Computed values

r2SCAN+U predicts that BiNiUO6 (space group P-3) has a spacing between the uppermost valence band and the next one of like spin of 0.29 eV.

r2SCAN predicts that Tl2Cr2GeS6 (space group C2/m) has a spacing between the uppermost valence band and the next one of like spin of 0.29 eV.

r2SCAN+rVV10 gives Tl2NbBr2Cl4 (space group C2/m) a spacing between the uppermost valence band and the next one of like spin of 1.84 eV.

r2SCAN+U predicts that ScSnMoO6 (space group P42nm) has a spacing between the uppermost valence band and the next one of like spin of 0.66 eV.

r2SCAN+U gives HfVO4 (space group P2/c) a spacing between the uppermost valence band and the next one of like spin of 0.31 eV.

r2SCAN+rVV10 gives CmH2Cl (space group P-3m1) a spacing between the uppermost valence band and the next one of like spin of 1.06 eV.

r2SCAN+rVV10 gives K2U2SnTe6 (space group C2/m) a spacing between the uppermost valence band and the next one of like spin of 0.00 eV.

r2SCAN+rVV10 predicts that Cs2OsBrCl5 (space group I4mm) has a spacing between the uppermost valence band and the next one of like spin of 0.46 eV.

r2SCAN+rVV10 gives RbAgMnSe2 (space group Cmme) a spacing between the uppermost valence band and the next one of like spin of 0.00 eV.

r2SCAN+U+rVV10 predicts that KZnMnCl5 (space group C2/c) has a spacing between the uppermost valence band and the next one of like spin of 0.00 eV.

r2SCAN+U predicts that MnCrSbF6 (space group C2/c) has a spacing between the uppermost valence band and the next one of like spin of 0.00 eV.

r2SCAN predicts that Bi2CuO4 (copper bismuth oxide) (space group I4cm) has a spacing between the uppermost valence band and the next one of like spin of 0.72 eV.

r2SCAN+rVV10 gives Rb4As3 (space group Cmcm) a spacing between the uppermost valence band and the next one of like spin of 0.02 eV.

r2SCAN gives Y16Se16F15 (space group Pm) a spacing between the uppermost valence band and the next one of like spin of 2.22 eV.

r2SCAN+U gives CsMo3O8 (space group P-3m1) a spacing between the uppermost valence band and the next one of like spin of 0.14 eV.

r2SCAN+rVV10 predicts that PbUBr6 (space group C2/c) has a spacing between the uppermost valence band and the next one of like spin of 0.00 eV and an energy offset to the valence-band maximum of the other spin channel of 1.10 eV.

r2SCAN+U predicts that Ba2La2MnW2O12 (space group R-3m) has a spacing between the uppermost valence band and the next one of like spin of 0.04 eV.

r2SCAN+rVV10 predicts that Rb2CdU2Te6 (space group C2/m) has a spacing between the uppermost valence band and the next one of like spin of 0.00 eV.

r2SCAN+U+rVV10 predicts that Cd3MnCl8 (space group R-3m) has a spacing between the uppermost valence band and the next one of like spin of 0.11 eV.

r2SCAN+rVV10 predicts that Na5USe5 (space group C2/m) has a spacing between the uppermost valence band and the next one of like spin of 0.00 eV.

r2SCAN gives Li2NpGeSe4 (space group P2/m) a spacing between the uppermost valence band and the next one of like spin of 0.00 eV.

r2SCAN+U predicts that FeF2 (space group Pbca) has a spacing between the uppermost valence band and the next one of like spin of 0.00 eV.

r2SCAN predicts that Na5PuO4 (space group C2/m) has a spacing between the uppermost valence band and the next one of like spin of 0.23 eV.

r2SCAN+rVV10 gives C10H16N6NiO6 (space group P21/c) a spacing between the uppermost valence band and the next one of like spin of 0.00 eV and an energy offset to the valence-band maximum of the other spin channel of 0.88 eV.